Computed values

Task: estimate the PET-OMat-S+D3(BJ) (machine-learned potential) result for Hf₃ZrS₈ (C2/m, no. 12).
Answer: cell volume V 530.4 Å³, number of formula units Z 2 and volume per atom 22.10 Å³

Q: What does DFT-LDA give for GeSc₂Te₄ (R3̄m, no. 166)?
A: The unit-cell volume (hexagonal axes, 21 atoms) is 597.5 Å³ and the volume per atom is 28.45 Å³.

Q: What does r²SCAN give for Zn₂TeO₅ (C2/c, no. 15)?
A: The volume of the conventional unit cell (Z = 4) is 357.4 Å³ and the volume per atom is 11.17 Å³.

Task: estimate the rev-vdW-DF2 result for ZrSn₃S₈ (Cm, no. 8).
Answer: volume of the conventional unit cell 554.0 Å³ and number of formula units Z 2